Computed values

Compound; Space group; Case; Theory; Valence band maximum below the vacuum level [eV]
Sb2STe2; R-3m; sheet, 2 layers; rVV10; 5.06